DFT (r2SCAN) gives CrCoAs (P-62m, #189) an electrons per atom (filled shells, Cr 3d) of 5.1, a band centre from the Fermi level (filled shells, Cr 3d) of -2.26 eV, an electrons per atom (filled shells, Co 3d) of 7.9, a band centre from the Fermi level (filled shells, Co 3d) of -2.24 eV, an electrons per atom (filled shells, As 4s) of 1.5 and a band centre from the Fermi level (filled shells, As 4s) of -12.83 eV.
DFT (r2SCAN) predicts that V4Ru3Pt2 (C2/m, #12) has an electrons per atom (filled shells, V 3d) of 3.8, a band centre from the Fermi level (filled shells, V 3d) of -2.07 eV, an electrons per atom (filled shells, Ru 4d) of 7.3, a band centre from the Fermi level (filled shells, Ru 4d) of -2.75 eV, an electrons per atom (filled shells, Pt 5d) of 8.8 and a band centre from the Fermi level (filled shells, Pt 5d) of -4.36 eV.
DFT (r2SCAN) gives LaMg5Ga2 (Immm, #71) an electrons per atom (filled shells, La 5d) of 2.4, a band centre from the Fermi level (filled shells, La 5d) of -1.64 eV, an electrons per atom (filled shells, La 4f) of 0.1, a band centre from the Fermi level (filled shells, La 4f) of -1.04 eV, an electrons per atom (filled shells, Ga 4s) of 1.5 and a band centre from the Fermi level (filled shells, Ga 4s) of -6.40 eV.
DFT (r2SCAN) gives ordered Mg2.5Zn0.5Rh2 (P4/mmm, #123) an electrons per atom (filled shells, Rh 4d) of 8.9, a band centre from the Fermi level (filled shells, Rh 4d) of -1.85 eV, an electrons per atom (filled shells, Zn 3d) of 10 and a band centre from the Fermi level (filled shells, Zn 3d) of -7.66 eV.